Computed values

C4H6Se2 (space group Fdd2) by rVV10 -> electron effective mass 1.10 electron masses
tetragonal RbNaMgSe2 (space group I-4m2, No. 119) by r²SCAN -> electron effective mass 0.25 electron masses
HgSnTeO6 (space group P-31c) by r²SCAN -> electron effective mass 0.22 electron masses
Cd2Si2P3Bi (space group C2) by PBEsol -> electron effective mass 0.13 electron masses
trigonal Pb3Mg3Se5Te (space group P3m1, No. 156) by r²SCAN -> electron effective mass 0.60 electron masses
trigonal RbFeTeO6 (space group P312, No. 149) by r2SCAN+U -> electron effective mass 3.10 electron masses
triclinic BiSe2 (space group P-1, No. 2) by GAM (remark: doubtful) -> electron effective mass 0.16 electron masses
Y2In2GaN5 (space group R-3m) by TPSS -> electron effective mass 0.14 electron masses
LiPb2NpTe4 (space group P2/m) by r2SCAN+rVV10 -> electron effective mass 0.47 electron masses
monoclinic PS3F (space group Pc, No. 7) by r2SCAN+rVV10 -> electron effective mass 2.00 electron masses
hexagonal PbTe (space group P63/mmc, No. 194) by r2SCAN+rVV10 -> electron effective mass 0.20 electron masses; vs experiment: PbTe (halite, Fm-3m): electron mass 0.21 m_e (density-of-states)
orthorhombic CaMg2VF8 (space group Cmmm, No. 65) by r2SCAN+U -> electron effective mass 0.56 electron masses